DFT results

- Cu4TiSe4 in P-43m, no. 215: HSEsol total spin moment per formula unit 0.00 μB